First-principles data

1. MoCo3Ni12 in P4/mmm: r2SCAN volume of the unit cell (Z = 1) 174.6 Å³
2. MgCdZn2Se2S2 in C2: PBEsol volume of the conventional unit cell (16 atoms) 366.4 Å³
3. orthorhombic Ag2AlCaSe4 in #23: PBEsol cell volume V (Z = 2) 368.0 Å³
4. La3RuSn in Pm-3m: SOGGA cell volume V (5 atoms) 152.3 Å³, volume per atom 30.47 Å³